DFT results

r2SCAN+rVV10 run on CuPt-type InGaAs2(01-18), top layer InGaAs, then As, from the bulk band edges finished: surface electron affinity (EA) = 4.72 eV
HSE12s run on K2CdSiTe4, (100) film, about 13 Å thick (on the ordered crystal's own axes) finished: electron affinity (EA) = 3.83 eV
r2SCAN+rVV10 run on Cu2MgSnTe4(103) in I-4, top layer Cu, then Te and Mg, from the bulk band edges finished: surface electron affinity (EA) = 4.95 eV
r2SCAN run on Cu2CdSiTe2S2(110) in C2, top layer a half layer of Te, then Cu, from the bulk band edges finished: surface electron affinity (EA) = 4.28 eV
PBEsol run on 15R-zinc sulfide(11-20), 3.8 Å slab finished: surface electron affinity (EA) = 3.16 eV; vs measured: ZnS (cubic, F-43m): surface electron affinity 3.9 eV (298 K)
vdW-DF2 run on CdZn4Se2Te3(010) in Cm, 6.3 Å slab finished: surface electron affinity (EA) = 4.25 eV
r2SCAN run on Ba6ZrO8(110) in Fm-3m, top layer a half layer of Ba, then 2 O, from the bulk band edges finished: surface electron affinity (EA) = -0.04 eV
HSE12s run on Ga3Al2N2P3(100) in I-4m2, 7.2 Å slab finished: surface electron affinity (EA) = 3.97 eV
HSE06 run on brannerite-type MgV2O6 in C2/m, (010) surface, ending in MgV2O6 over MgV2O6, from the bulk band edges finished: surface electron affinity (EA) = 4.09 eV
PBEsol run on Rb2MgHF3(100) in Immm, 4.0 Å slab finished: surface electron affinity (EA) = 0.65 eV
r2SCAN run on RbCdInCl6(11-20) in P312, 10.0 Å slab finished: surface electron affinity (EA) = 3.92 eV
HSE06 run on BaBiO(BO3) in Pnma, (100) surface, ending in BiO3B over O, from the bulk band edges finished: surface electron affinity (EA) = 2.22 eV
PBEsol run on CsO2Cl(100) in Cmcm, 16.2 Å slab finished: surface electron affinity (EA) = 2.38 eV
r2SCAN+U run on BaFe2(SeO3)4(10-2) in P2/c, top layer a half layer of Fe, then Se, from the bulk band edges finished: surface electron affinity (EA) = 3.84 eV
HSE06 run on Cu2MgSiSe2S2(001) in Fmm2, top layer a half layer of Cu, then 2 S, from the bulk band edges finished: surface electron affinity (EA) = 3.06 eV
LDA run on Hg3ZnSe4 in I-42m, (100) surface, 6.0 Å film finished: surface electron affinity (EA) = 4.52 eV
r2SCAN+U run on SrZnNi(PO4)2(001) in P-1, top layer Sr, then O, from the bulk band edges finished: surface electron affinity (EA) = 1.09 eV
r2SCAN run on TlNO3-III in Pnma, (100) surface, ending in O over O and NO2, from the bulk band edges finished: surface electron affinity (EA) = 3.43 eV
HSE06 run on cubic GeTe in Fm-3m, (311) surface, ending in half a plane of Ge over Te, from the bulk band edges finished: surface electron affinity (EA) = 4.12 eV; vs measured: GeTe (R3m): surface electron affinity 4.2 eV (2e+20 carriers per cm³, from Al-Al2O3-GeTe junction, tunnelling)
HSE06 run on rubidium tetraiodozincate(001) in P21/m, top layer Rb, then I, from the bulk band edges finished: surface electron affinity (EA) = -0.22 eV
r2SCAN+rVV10 run on Nb2Se9 in P-1, (10-1) surface, ending in Se over Se and Se, from the bulk band edges finished: surface electron affinity (EA) = 4.00 eV
PBEsol run on In2Al3PAs4(010) in Cm, 6.1 Å slab finished: surface electron affinity (EA) = 4.89 eV
PBEsol run on K2NaScF6, (100) film, thickness ~12 Å, H replacing the outermost F atoms finished: electron affinity (EA) = 1.82 eV
r2SCAN run on SrZn2N2(10-11) in P-3m1, top layer Zn, then N, from the bulk band edges finished: surface electron affinity (EA) = 2.10 eV
r2SCAN run on Ca4Ru2O9 in P21/c, (100) surface, ending in half a plane of Ca over O and CaO, from the bulk band edges finished: surface electron affinity (EA) = 1.71 eV
HSE06 run on K3Na2I5(010) in Immm, 10.3 Å slab finished: surface electron affinity (EA) = 1.59 eV
r2SCAN run on sodium orthostannate(010) in P-1, top layer O, then O and 2 Na, from the bulk band edges finished: surface electron affinity (EA) = 3.81 eV
HSEsol run on TlO3Cl in R3m, (11-20) surface, 8.9 Å film finished: surface electron affinity (EA) = 2.28 eV
r2SCAN+rVV10 run on antimony selenide(01-12) in R-3c, top layer Se, then Sb, from the bulk band edges finished: surface electron affinity (EA) = 4.38 eV; vs measured: Sb2Se3 (Pnma): surface electron affinity 4.15 eV
HSE06 run on KNaPdS2 in Cmc21, (010) surface, 22.0 Å film finished: surface electron affinity (EA) = 2.99 eV
r2SCAN+D3(BJ)-ATM run on MgTiN2(11-20) in R-3m, 13.5 Å slab finished: surface electron affinity (EA) = 3.27 eV
HSE06 run on Ca3Ga2N4 in C2/c, (100) surface, ending in half a plane of Ca over CaN, from the bulk band edges finished: surface electron affinity (EA) = -0.80 eV